Simulation summary

formula	symmetry	method	hole polaron binding energy (Fröhlich model) [meV]	Fröhlich polaron binding energy E_p (electron) [meV]
Na3AlP2	Ibam	r2SCAN	96	46
α-TeO2	P41212, No. 92	r2SCAN	219	145
benitoite-type BaSi4O9	-	r2SCAN	438	187
CuPt-ordered In2AsP	R3m	r2SCAN	8	3
double perovskite La2MgTiO6	-	r2SCAN	260	283